First-principles data

barium hafnium sulfide (Ba5Hf4S13) (space group #139)
functional: r2SCAN + spin-orbit coupling
remark: The undoped crystal's own electrons and holes change the coefficient by 10 μV/K or more up to 10¹⁹ per cm³ at 900 K, and the second set's often at heavier doping and lower temperature too. Those values hang on the gap, and on giving electrons and holes the same relaxation time. r2SCAN usually makes a gap too narrow. HSE06 gives these bands a gap of 1.37 eV
intrinsic σ/τ along the a axis at 600 K: 0.0027 ×10¹⁸ per Ω m s
intrinsic σ/τ along the a axis at 900 K: 0.083 ×10¹⁸ per Ω m s

lithium nickel hydride (LiNiH3) (space group #221)
functional: r2SCAN + spin-orbit coupling
remark: The undoped crystal's own electrons and holes change the coefficient by 10 μV/K or more up to 10²¹ per cm³ at 300 K, up to 10²¹ at 600 K and up to 10²¹ at 900 K, and the second set's often at heavier doping and lower temperature too. Those values, of which some even have their sign reversed, hang on the overlap, and on giving electrons and holes the same relaxation time. r2SCAN can close a real gap. HSE06 gives these bands no gap
undoped electrical conductivity over relaxation time at 300 K: 800 ×10¹⁸ per Ω m s
undoped electrical conductivity over relaxation time at 600 K: 800 ×10¹⁸ per Ω m s
undoped electrical conductivity over relaxation time at 900 K: 800 ×10¹⁸ per Ω m s

Al2AsP (space group #115)
functional: HSE06 + spin-orbit coupling
intrinsic σ/τ along the a axis at 900 K: 5e-05 ×10¹⁸ per Ω m s
intrinsic c-axis conductivity normalised by the relaxation time τ at 900 K: 6.4e-05 ×10¹⁸ per Ω m s

In2SiS3 (space group #2)
functional: HSE06 + spin-orbit coupling
undoped electrical conductivity over relaxation time at 900 K: 0.00017 ×10¹⁸ per Ω m s

praseodymium bismuth nitride (Pr2BiN) (space group #129)
functional: r2SCAN + spin-orbit coupling
remark: The undoped crystal's own electrons and holes change the coefficient by 10 μV/K or more up to 10²⁰ per cm³ at 300 K, up to 10²¹ at 600 K and up to 10²¹ at 900 K, and the second set's often at heavier doping and lower temperature too. Those values, of which some even have their sign reversed, hang on the overlap, and on giving electrons and holes the same relaxation time. r2SCAN can close a real gap. In the DFT code and without spin-orbit coupling, HSE06 gives these bands no gap
undoped electrical conductivity over relaxation time at 300 K: 26 ×10¹⁸ per Ω m s
undoped electrical conductivity over relaxation time at 600 K: 29 ×10¹⁸ per Ω m s
undoped electrical conductivity over relaxation time at 900 K: 34 ×10¹⁸ per Ω m s

Ag2HgGeSe2S2 (space group #42)
functional: r2SCAN + spin-orbit coupling
remark: The undoped crystal's own electrons and holes change the coefficient by 10 μV/K or more up to 10¹⁸ per cm³ at 300 K, up to 10¹⁹ at 600 K and up to 10²⁰ at 900 K, and the second set's often at heavier doping and lower temperature too. Those values, of which some even have their sign reversed, hang on the gap, and on giving electrons and holes the same relaxation time. r2SCAN usually makes a gap too narrow. HSE06 gives these bands a gap of 0.82 eV
intrinsic σ/τ along the a axis at 300 K: 0.027 ×10¹⁸ per Ω m s
intrinsic σ/τ along the a axis at 600 K: 0.61 ×10¹⁸ per Ω m s
intrinsic σ/τ along the a axis at 900 K: 1.9 ×10¹⁸ per Ω m s
intrinsic b-axis conductivity normalised by the relaxation time τ at 300 K: 0.024 ×10¹⁸ per Ω m s
intrinsic b-axis conductivity normalised by the relaxation time τ at 600 K: 0.58 ×10¹⁸ per Ω m s
intrinsic b-axis conductivity normalised by the relaxation time τ at 900 K: 1.9 ×10¹⁸ per Ω m s

TlI-type SnS
functional: HSE06 + spin-orbit coupling
undoped electrical conductivity over relaxation time at 300 K: 3.9e-05 ×10¹⁸ per Ω m s
undoped electrical conductivity over relaxation time at 600 K: 0.022 ×10¹⁸ per Ω m s
undoped electrical conductivity over relaxation time at 900 K: 0.24 ×10¹⁸ per Ω m s

bismuth copper scandium sulfide (Bi2CuScS5) (space group #36)
functional: r2SCAN + spin-orbit coupling
remark: The undoped crystal's own electrons and holes change the coefficient by 10 μV/K or more up to 10¹⁸ per cm³ at 600 K and up to 10¹⁹ at 900 K, and the second set's often at heavier doping and lower temperature too. Those values, of which some even have their sign reversed, hang on the gap, and on giving electrons and holes the same relaxation time. r2SCAN usually makes a gap too narrow
intrinsic σ/τ along the a axis at 600 K: 0.0080 ×10¹⁸ per Ω m s
intrinsic σ/τ along the a axis at 900 K: 0.16 ×10¹⁸ per Ω m s
intrinsic b-axis conductivity normalised by the relaxation time τ at 600 K: 0.0027 ×10¹⁸ per Ω m s
intrinsic b-axis conductivity normalised by the relaxation time τ at 900 K: 0.055 ×10¹⁸ per Ω m s
intrinsic c-axis conductivity normalised by the relaxation time τ at 600 K: 0.0028 ×10¹⁸ per Ω m s
intrinsic c-axis conductivity normalised by the relaxation time τ at 900 K: 0.049 ×10¹⁸ per Ω m s

HfNiSi (space group Pnma)
functional: HSE06 + spin-orbit coupling
intrinsic σ/τ along the a axis at 300 K: 20 ×10¹⁸ per Ω m s
intrinsic σ/τ along the a axis at 600 K: 22 ×10¹⁸ per Ω m s
intrinsic σ/τ along the a axis at 900 K: 26 ×10¹⁸ per Ω m s
intrinsic b-axis conductivity normalised by the relaxation time τ at 300 K: 34 ×10¹⁸ per Ω m s
intrinsic b-axis conductivity normalised by the relaxation time τ at 600 K: 38 ×10¹⁸ per Ω m s
intrinsic b-axis conductivity normalised by the relaxation time τ at 900 K: 46 ×10¹⁸ per Ω m s

barium calcium germanide (BaCaGe) (space group #62)
functional: HSE06 + spin-orbit coupling
undoped electrical conductivity over relaxation time at 600 K: 0.0098 ×10¹⁸ per Ω m s
undoped electrical conductivity over relaxation time at 900 K: 0.15 ×10¹⁸ per Ω m s

β-AgBiSe2
functional: r2SCAN + spin-orbit coupling
remark: The undoped crystal's own electrons and holes change the coefficient by 10 μV/K or more up to 10¹⁸ per cm³ at 300 K, up to 10¹⁹ at 600 K and up to 10²⁰ at 900 K, and the second set's often at heavier doping and lower temperature too. Those values hang on the gap, and on giving electrons and holes the same relaxation time. r2SCAN usually makes a gap too narrow. HSE06 gives these bands a gap of 0.38 eV
undoped electrical conductivity over relaxation time at 300 K: 0.041 ×10¹⁸ per Ω m s
undoped electrical conductivity over relaxation time at 600 K: 1.2 ×10¹⁸ per Ω m s
undoped electrical conductivity over relaxation time at 900 K: 4.9 ×10¹⁸ per Ω m s

Bi2Ge2S5 (space group #164)
functional: HSE06 + spin-orbit coupling
intrinsic σ/τ along the a axis at 300 K: 1.5e-05 ×10¹⁸ per Ω m s
intrinsic σ/τ along the a axis at 600 K: 0.018 ×10¹⁸ per Ω m s
intrinsic σ/τ along the a axis at 900 K: 0.25 ×10¹⁸ per Ω m s
intrinsic c-axis conductivity normalised by the relaxation time τ at 300 K: 1.2e-05 ×10¹⁸ per Ω m s
intrinsic c-axis conductivity normalised by the relaxation time τ at 600 K: 0.011 ×10¹⁸ per Ω m s
intrinsic c-axis conductivity normalised by the relaxation time τ at 900 K: 0.11 ×10¹⁸ per Ω m s

La2Cu2O2SeS (space group P4mm)
functional: r2SCAN + spin-orbit coupling
undoped electrical conductivity over relaxation time at 900 K: 7.4e-05 ×10¹⁸ per Ω m s

calcium tin telluride (Ca3SnTe4) (space group #123)
functional: r2SCAN + spin-orbit coupling
remark: The undoped crystal's own electrons and holes change the coefficient by 10 μV/K or more up to 10¹⁸ per cm³ at 900 K, and the second set's often at heavier doping and lower temperature too. Those values hang on the gap, and on giving electrons and holes the same relaxation time. r2SCAN usually makes a gap too narrow. HSE06 gives these bands a gap of 0.86 eV
intrinsic σ/τ along the a axis at 600 K: 0.023 ×10¹⁸ per Ω m s
intrinsic σ/τ along the a axis at 900 K: 0.33 ×10¹⁸ per Ω m s
intrinsic c-axis conductivity normalised by the relaxation time τ at 600 K: 9.3e-05 ×10¹⁸ per Ω m s
intrinsic c-axis conductivity normalised by the relaxation time τ at 900 K: 0.0011 ×10¹⁸ per Ω m s

CaBi2 (space group Cmcm)
functional: r2SCAN + spin-orbit coupling
remark: The undoped crystal's own electrons and holes change the coefficient by 10 μV/K or more up to 10²¹ per cm³ at 300 K, up to 10²¹ at 600 K and up to 10²¹ at 900 K, and the second set's often at heavier doping and lower temperature too. Those values, of which some even have their sign reversed, hang on the overlap, and on giving electrons and holes the same relaxation time. r2SCAN can close a real gap
intrinsic σ/τ along the a axis at 300 K: 330 ×10¹⁸ per Ω m s
intrinsic σ/τ along the a axis at 600 K: 320 ×10¹⁸ per Ω m s
intrinsic σ/τ along the a axis at 900 K: 320 ×10¹⁸ per Ω m s
intrinsic b-axis conductivity normalised by the relaxation time τ at 300 K: 54 ×10¹⁸ per Ω m s
intrinsic b-axis conductivity normalised by the relaxation time τ at 600 K: 50 ×10¹⁸ per Ω m s
intrinsic b-axis conductivity normalised by the relaxation time τ at 900 K: 48 ×10¹⁸ per Ω m s

ZrTiSe4 (space group P2/m)
functional: r2SCAN + spin-orbit coupling
remark: The undoped crystal's own electrons and holes change the coefficient by 10 μV/K or more up to 10¹⁹ per cm³ at 300 K, up to 10²⁰ at 600 K and up to 10²⁰ at 900 K, and the second set's often at heavier doping and lower temperature too. Those values hang on the overlap, and on giving electrons and holes the same relaxation time. r2SCAN can close a real gap. HSE06 gives these bands a gap of 0.23 eV
undoped electrical conductivity normalised by relaxation time τ (third principal axis, 300 K): 1.5 ×10¹⁸ per Ω m s
undoped electrical conductivity normalised by relaxation time τ (third principal axis, 600 K): 4.3 ×10¹⁸ per Ω m s
undoped electrical conductivity normalised by relaxation time τ (third principal axis, 900 K): 8.4 ×10¹⁸ per Ω m s

magnesium platinum oxide (Mg2Pt3O8) (space group #12)
functional: r2SCAN + spin-orbit coupling
σ/τ (undoped, best-conducting axis, 900 K): 0.00034 ×10¹⁸ per Ω m s
undoped electrical conductivity normalised by relaxation time τ (second principal axis, 900 K): 0.00020 ×10¹⁸ per Ω m s
undoped electrical conductivity normalised by relaxation time τ (third principal axis, 900 K): 0.00019 ×10¹⁸ per Ω m s

barium arsenide (BaAs2) (space group #7)
functional: HSE06 + spin-orbit coupling
undoped electrical conductivity over relaxation time at 600 K: 0.0026 ×10¹⁸ per Ω m s
undoped electrical conductivity over relaxation time at 900 K: 0.061 ×10¹⁸ per Ω m s

GdFeO3-type BiRhO3
functional: r2SCAN + spin-orbit coupling
remark: The undoped crystal's own electrons and holes change the coefficient by 10 μV/K or more up to 10¹⁹ per cm³ at 600 K and up to 10²⁰ at 900 K, and the second set's often at heavier doping and lower temperature too. Those values, of which some even have their sign reversed, hang on the gap, and on giving electrons and holes the same relaxation time. r2SCAN usually makes a gap too narrow. HSE06 gives these bands a gap of 1.65 eV
undoped electrical conductivity over relaxation time at 300 K: 4.7e-05 ×10¹⁸ per Ω m s
undoped electrical conductivity over relaxation time at 600 K: 0.044 ×10¹⁸ per Ω m s
undoped electrical conductivity over relaxation time at 900 K: 0.53 ×10¹⁸ per Ω m s

indium selenide (In2Se3) (space group #44)
functional: HSE06 + spin-orbit coupling
undoped electrical conductivity over relaxation time at 600 K: 9.4e-05 ×10¹⁸ per Ω m s
undoped electrical conductivity over relaxation time at 900 K: 0.0063 ×10¹⁸ per Ω m s

SrZrSe3 (space group Pnma)
functional: HSE06 + spin-orbit coupling
intrinsic σ/τ along the a axis at 600 K: 0.0046 ×10¹⁸ per Ω m s
intrinsic σ/τ along the a axis at 900 K: 0.076 ×10¹⁸ per Ω m s
intrinsic b-axis conductivity normalised by the relaxation time τ at 600 K: 0.0060 ×10¹⁸ per Ω m s
intrinsic b-axis conductivity normalised by the relaxation time τ at 900 K: 0.11 ×10¹⁸ per Ω m s
intrinsic c-axis conductivity normalised by the relaxation time τ at 600 K: 0.0013 ×10¹⁸ per Ω m s
intrinsic c-axis conductivity normalised by the relaxation time τ at 900 K: 0.020 ×10¹⁸ per Ω m s

lanthanum magnesium antimonide (LaMg3Sb3) (space group #148)
functional: HSE06 + spin-orbit coupling
intrinsic σ/τ along the a axis at 600 K: 0.00070 ×10¹⁸ per Ω m s
intrinsic σ/τ along the a axis at 900 K: 0.029 ×10¹⁸ per Ω m s
intrinsic c-axis conductivity normalised by the relaxation time τ at 600 K: 0.00075 ×10¹⁸ per Ω m s
intrinsic c-axis conductivity normalised by the relaxation time τ at 900 K: 0.027 ×10¹⁸ per Ω m s

PdBr2 (space group C2/c)
functional: HSE06 + spin-orbit coupling
σ/τ (undoped, best-conducting axis, 900 K): 0.00016 ×10¹⁸ per Ω m s
undoped electrical conductivity normalised by relaxation time τ (second principal axis, 900 K): 9.5e-05 ×10¹⁸ per Ω m s
undoped electrical conductivity normalised by relaxation time τ (third principal axis, 900 K): 5.8e-05 ×10¹⁸ per Ω m s

YbZnSn intermetallic (space group #186)
functional: r2SCAN + spin-orbit coupling
remark: The undoped crystal's own electrons and holes change the coefficient by 10 μV/K or more up to 10²¹ per cm³ at 300 K, up to 10²¹ at 600 K and up to 10²¹ at 900 K, and the second set's often at heavier doping and lower temperature too. Those values, of which some even have their sign reversed, hang on the overlap, and on giving electrons and holes the same relaxation time. r2SCAN can close a real gap
intrinsic σ/τ along the a axis at 300 K: 100 ×10¹⁸ per Ω m s
intrinsic σ/τ along the a axis at 600 K: 170 ×10¹⁸ per Ω m s
intrinsic σ/τ along the a axis at 900 K: 220 ×10¹⁸ per Ω m s
intrinsic c-axis conductivity normalised by the relaxation time τ at 300 K: 33 ×10¹⁸ per Ω m s
intrinsic c-axis conductivity normalised by the relaxation time τ at 600 K: 47 ×10¹⁸ per Ω m s
intrinsic c-axis conductivity normalised by the relaxation time τ at 900 K: 61 ×10¹⁸ per Ω m s

orthorhombic inverse perovskite Ca3GeO (space group #62)
functional: HSE06 + spin-orbit coupling
intrinsic c-axis conductivity normalised by the relaxation time τ at 300 K: 4.3e-06 ×10¹⁸ per Ω m s
intrinsic c-axis conductivity normalised by the relaxation time τ at 600 K: 0.0075 ×10¹⁸ per Ω m s
intrinsic c-axis conductivity normalised by the relaxation time τ at 900 K: 0.12 ×10¹⁸ per Ω m s

Bi2MgTe4 (space group R-3m)
functional: HSE06 + spin-orbit coupling
intrinsic σ/τ along the a axis at 300 K: 0.0022 ×10¹⁸ per Ω m s
intrinsic σ/τ along the a axis at 600 K: 0.15 ×10¹⁸ per Ω m s
intrinsic σ/τ along the a axis at 900 K: 0.79 ×10¹⁸ per Ω m s
intrinsic c-axis conductivity normalised by the relaxation time τ at 300 K: 0.00051 ×10¹⁸ per Ω m s
intrinsic c-axis conductivity normalised by the relaxation time τ at 600 K: 0.024 ×10¹⁸ per Ω m s
intrinsic c-axis conductivity normalised by the relaxation time τ at 900 K: 0.11 ×10¹⁸ per Ω m s

MgB2C2 (space group Cmce)
functional: HSE06 + spin-orbit coupling
undoped electrical conductivity over relaxation time at 900 K: 0.00022 ×10¹⁸ per Ω m s

Ag2HgSnS4 (space group I-42m)
functional: HSE06 + spin-orbit coupling
intrinsic σ/τ along the a axis at 600 K: 0.00041 ×10¹⁸ per Ω m s
intrinsic σ/τ along the a axis at 900 K: 0.018 ×10¹⁸ per Ω m s
intrinsic c-axis conductivity normalised by the relaxation time τ at 600 K: 0.00039 ×10¹⁸ per Ω m s
intrinsic c-axis conductivity normalised by the relaxation time τ at 900 K: 0.017 ×10¹⁸ per Ω m s

Zn5TeSe4 (space group #119)
functional: r2SCAN + spin-orbit coupling
intrinsic σ/τ along the a axis at 900 K: 0.00089 ×10¹⁸ per Ω m s
intrinsic c-axis conductivity normalised by the relaxation time τ at 900 K: 0.00074 ×10¹⁸ per Ω m s

TiGeO4 (space group #65)
functional: r2SCAN + spin-orbit coupling
intrinsic σ/τ along the a axis at 900 K: 0.00012 ×10¹⁸ per Ω m s
intrinsic b-axis conductivity normalised by the relaxation time τ at 900 K: 0.00010 ×10¹⁸ per Ω m s
intrinsic c-axis conductivity normalised by the relaxation time τ at 900 K: 0.00017 ×10¹⁸ per Ω m s

CdTe (space group P6422)
functional: r2SCAN + spin-orbit coupling
remark: The undoped crystal's own electrons and holes change the coefficient by 10 μV/K or more up to 10¹⁹ per cm³ at 900 K, and the second set's often at heavier doping and lower temperature too. Those values hang on the gap, and on giving electrons and holes the same relaxation time. r2SCAN usually makes a gap too narrow. HSE06 gives these bands a gap of 0.81 eV
intrinsic σ/τ along the a axis at 300 K: 1.6e-05 ×10¹⁸ per Ω m s
intrinsic σ/τ along the a axis at 600 K: 0.012 ×10¹⁸ per Ω m s
intrinsic σ/τ along the a axis at 900 K: 0.13 ×10¹⁸ per Ω m s
intrinsic c-axis conductivity normalised by the relaxation time τ at 900 K: 0.20 ×10¹⁸ per Ω m s

RhAsSe (space group P213)
functional: r2SCAN + spin-orbit coupling
remark: The undoped crystal's own electrons and holes change the coefficient by 10 μV/K or more up to 10¹⁸ per cm³ at 900 K, and the second set's often at heavier doping and lower temperature too. Those values hang on the gap, and on giving electrons and holes the same relaxation time. r2SCAN usually makes a gap too narrow. HSE06 gives these bands a gap of 1.47 eV
undoped electrical conductivity over relaxation time at 600 K: 0.00078 ×10¹⁸ per Ω m s
undoped electrical conductivity over relaxation time at 900 K: 0.046 ×10¹⁸ per Ω m s